Simulation summary

L12-ordered CoPt$_3$ / PBEsol+SOC / magnetic moment 2.77 μB per formula unit
V2Mn2C (space group P4/mmm) / r2SCAN meta-GGA / magnetic moment 2.7 μB per formula unit
HfMnP (space group P-62m) / GGA-PBEsol / magnetic moment 0.20 μB per formula unit
orthorhombic LaSiH (space group Cmcm) / r2SCAN+rVV10 / magnetic moment 0.00 μB per formula unit
tetragonal In$_2$GeS (space group I$\bar{4}$2d) / r2SCAN meta-GGA / magnetic moment 0.00 μB per formula unit
tetragonal RuCoSi (space group P4/nmm) / r2SCAN meta-GGA (remark: other calculations of this phase find no net moment) / magnetic moment 1.75 μB per formula unit
layered perovskite Sr2RuO4 (space group I4/mmm) / r2SCAN meta-GGA (remark: other calculations of this phase find no net moment) / magnetic moment 2.00 μB per formula unit
hexagonal NiP (space group P6$_3$/mmc) / r2SCAN meta-GGA / magnetic moment 0.00 μB per formula unit
T2-MgAl$_2$C$_2$ / HSEsol / magnetic moment 0.00 μB per formula unit
tetragonal ErScOS$_2$ (space group P4/nmm) / r2SCAN meta-GGA (remark: 4f moments left out) / magnetic moment 0.00 μB per formula unit
monoclinic Ca$_2$Ag$_2$SiO$_5$ (space group C2) / r2SCAN meta-GGA / magnetic moment 0.00 μB per formula unit
L12 Ni3Pd (space group Pm-3m) / r2SCAN meta-GGA / magnetic moment 2.76 μB per formula unit
triclinic TlAg$_2$MnCl$_6$ (space group P1) / r2SCAN+U+rVV10 / magnetic moment 4.0 μB per formula unit
orthorhombic MnCoNi$_{14}$ (space group Amm2) / GGA-PBEsol / magnetic moment 13.17 μB per formula unit
orthorhombic ThSeS (space group Pnma) / r2SCAN meta-GGA / magnetic moment 0.00 μB per formula unit
trigonal Li$_2$BaO$_2$ (space group P$\bar{3}$m1) / r2SCAN meta-GGA / magnetic moment 0.00 μB per formula unit